Calculated properties

With r2SCAN, we obtain for CoPdGa in Pnma, No. 62 a net magnetic moment of 0.00 μB per formula unit.

With r2SCAN, we obtain for LiAlSiO4 in Pna21, No. 33 a net magnetic moment of 0.00 μB per formula unit.

With r2SCAN, we obtain for Zr2Co3Cu in P63/mmc, No. 194 a net magnetic moment of 3.4 μB per formula unit.

Calculations on Pb2CeWS6 in P4/mmm, No. 123 with PBEsol (remark: doubtful; another spin order may be lower) yield a net magnetic moment of 0.71 μB per formula unit.

Calculations on RuPd3Ge2Si2 in P4mm, No. 99 with BLYP yield a net magnetic moment of 0.49 μB per formula unit.

Calculations on Na2CuSb in F-43m, No. 216 with HSE06 yield a net magnetic moment of 0.00 μB per formula unit.

Calculations on Sr2FeN2 in I4/mmm, No. 139 with r2SCAN yield a net magnetic moment of 2.22 μB per formula unit.

With r²SCAN+U, we obtain for CoFe3V2O10 in P21/c a net magnetic moment of 0.00 μB per formula unit.

Calculations on HfNb3(PO4)6 in R3, No. 146 with r2SCAN yield a net magnetic moment of 1.00 μB per formula unit.

Calculations on CaCo2B2N in I4/mmm, No. 139 with r2SCAN yield a net magnetic moment of 0.00 μB per formula unit.

Calculations on YNi2ScO7 in Imma with r²SCAN+U yield a net magnetic moment of 0.00 μB per formula unit.

With r2SCAN, we obtain for HSi2O3F in C2 a net magnetic moment of 0.00 μB per formula unit.

Calculations on MoMnP in P21/m, No. 11 with r2SCAN yield a net magnetic moment of 0.00 μB per formula unit.

With HSE06, we obtain for EuAgSF in P4/nmm, No. 129 (remark: another spin order may be lower) a net magnetic moment of 7.0 μB per formula unit.

With r2SCAN, we obtain for LaYTe3 in Cmcm, No. 63 a net magnetic moment of 0.00 μB per formula unit.

With r²SCAN+rVV10, we obtain for Ta8InTe in I4mm, No. 107 a net magnetic moment of 0.00 μB per formula unit.

With vdW-DF2, we obtain for CuV2S4 in Fd-3m, No. 227 a net magnetic moment of 3.00 μB per formula unit.

Calculations on Hf7SiO16 in F-43m with r2SCAN yield a net magnetic moment of 0.00 μB per formula unit.

With PBEsol, we obtain for Pb2Th5O12 in C2/m a net magnetic moment of 0.00 μB per formula unit.

Calculations on TaVMo2Se8 in P-6m2 with optB88-vdW (remark: another spin order may be lower) yield a net magnetic moment of 0.97 μB per formula unit.

Calculations on RePt2 in P-3m1, No. 164 with optB86b-vdW yield a net magnetic moment of 0.00 μB per formula unit.

Calculations on Sr2Cu(SeO3)2Cl2 in P21/c, No. 14 with r²SCAN+U yield a net magnetic moment of 0.00 μB per formula unit.

Calculations on SRO (SrRuO3) in I4/mcm, No. 140 with rev-vdW-DF2 yield a net magnetic moment of 1.78 μB per formula unit.

With LDA, we obtain for Co2BiO6 in P-31m, No. 162 a net magnetic moment of 1.53 μB per formula unit.

Calculations on Li5SiN3 in C2221, No. 20 with r2SCAN yield a net magnetic moment of 0.00 μB per formula unit.

With r2SCAN, we obtain for YTiNbO6 in P21/m a net magnetic moment of 0.00 μB per formula unit.

Calculations on CeCo3B2 in P6/mmm with AM05 yield a net magnetic moment of 0.00 μB per formula unit.

Calculations on HfNiRh6 in P4/mmm with r2SCAN yield a net magnetic moment of 1.83 μB per formula unit.

With r²SCAN+U, we obtain for lutetium cobaltite (LuCoO3) in P63cm, No. 185 (remark: the magnetic order is undecided) a net magnetic moment of 0.00 μB per formula unit.

With r²SCAN+rVV10, we obtain for La2MoO6 in I-42m, No. 121 a net magnetic moment of 0.00 μB per formula unit.

Calculations on NaTl3Be2F8 in P-3m1 with r²SCAN+rVV10 yield a net magnetic moment of 0.00 μB per formula unit.

Calculations on RbKMn2Cl6 in Cmmm, No. 65 with WC (remark: another spin order may be lower) yield a net magnetic moment of 10.0 μB per formula unit.